Computed values

Compound  Space group  Method  Unit-cell volume [Å³]  Number of formula units Z
Hg2As3P  Pc, No. 7  HSE06  316.4  2